AgMnCl4 (space group C2/c)
functional: r2SCAN+U+rVV10 shifted to the HSE06 gap
refractive index at long wavelengths: 2.32
electronic permittivity: 5.37
refractive index at 589 nm: 1.21
birefringence at long wavelengths: 0.338
birefringence at 589 nm: 0.626
onset of direct absorption at 1 per μm: 1.44 eV

Rb3IO4 (space group Imm2, No. 44)
functional: r2SCAN shifted to the HSE06 gap
refractive index at long wavelengths: 1.73
electronic permittivity: 2.99
refractive index at 589 nm: 1.77
birefringence at long wavelengths: 0.142
birefringence at 589 nm: 0.163
Abbe number: 26

Ba5(BO3)3Cl (space group C2221, No. 20)
functional: r2SCAN shifted to the HSE06 gap
refractive index at long wavelengths: 1.74
electronic permittivity: 3.03
refractive index at 589 nm: 1.76
birefringence at long wavelengths: 0.011
birefringence at 589 nm: 0.011
Abbe number: 54

Ga2SeO6 (space group P42/mnm)
functional: r2SCAN shifted to the HSE06 gap
refractive index at long wavelengths: 2.00
electronic permittivity: 4.00
refractive index at 589 nm: 2.05
birefringence at long wavelengths: 0.068
birefringence at 589 nm: 0.055
onset of direct absorption at 1 per μm: 3.12 eV